Simulation summary

Formula & Symmetry & Theory & Result \\
\hline
L12 Pd3Sn & Pm-3m & PBE & unit cell volume (Z = 1) 67.28 Å³; volume per atom 16.82 Å³ \\
C7GeSi6Sn2 & P3m1 & GFN1-xTB (tight binding) & unit cell volume 205.8 Å³; number of atoms in the cell 16; volume per atom 12.86 Å³ \\
K2NaIBr6 & P-1 & r2SCAN+rVV10 & unit cell volume 325.2 Å³; number of atoms in the cell 10 \\
AgPd4Y & F-43m & WC & unit cell volume (24 atoms) 409.7 Å³ \\